Computed values

[r2SCAN+rVV10 with HSE06 band edges] rhombohedral NaErS2(10-14)/stannite-type Ag2ZnSnS4(001) heterostructure (remark: 4f levels left out): valence band offset ΔEv (positive if lower in the substrate) = -0.406 eV, conduction band offset ΔEc (positive if lower in the substrate) = 1.41 eV